Crystal, Symmetry, System, Functional, Remark, Result
Ni14PtSn, Amm2, -, r²SCAN, -, total magnetic moment per atom 0.6 μ_B/atom
Li3AcP2, P-3m1, -, r2SCAN shifted to the HSE06 gap, -, "ordinary refractive index at 589 nm 3.51; n (E ∥ c, λ = 589 nm) 3.46"
CaLa2Sn, P4/mmm, -, r²SCAN, -, lightness (L*) 77; CIELAB red-green coordinate a* 1; CIELAB b* 4; colour coordinate C* (CIELAB) 4
rubidium strontium fluoride, P4/mbm, -, r²SCAN, -, mean net atomic charge of Rb from Bader analysis 0.91 e; mean net atomic charge of Sr from Bader analysis 1.70 e; mean net atomic charge of F from Bader analysis -0.87 e
crystalline TaWC2 on amorphous ZrO2 with 4.5 O/nm² between them, -, -, r²SCAN, a learned potential made the glass, work function of the metal surface exposed by separating the interface 6.692 eV
luzonite-type In0.75Ga0.25As, P-43m, "Sn replacing In (SnIn), at the defect's most favorable μ limit", r2SCAN+rVV10 with HSE06 band edges, -, "formation energy (charge +1, Fermi level at VBM) -0.51 eV; formation energy (charge 0, Fermi level at VBM) 0.07 eV"
CdBe4Te5, I-4m2, Li replacing Be (LiBe), a hydrogen-like model (on r2SCAN+rVV10's band mass), a hydrogen-like estimate, "energy of the defect's acceptor level (E_VBM = 0) 0.09 eV; trap depth of the deepest defect level, relative to the nearest band edge 0.09 eV"
orthorhombic HfSi2(010) deposited on tetragonal BaTiO3(100), -, -, r2SCAN+rVV10, -, minimum interfacial distance 2.11 Å; interface dipole -0.09 eV
amorphous Zr45Cu36P19, -, -, r²SCAN, a learned potential made the glass, ρ 6.816 g/cm3; formation energy relative to the pure elements -0.545 eV per atom
SnAtCl, Pnma, -, r2SCAN+rVV10, -, absolute value of eQV_zz/h at the chlorine nucleus 15.1 MHz; frequency of the uppermost Cl NQR line 7.58 MHz
Pd6Ag3Te, C2/m, -, r²SCAN, -, shear modulus of elasticity 33 GPa; Young modulus 93 GPa
Ba3BiFe2O8, P-3m1, -, r2SCAN+U, -, theoretical band-gap energy 1.1 eV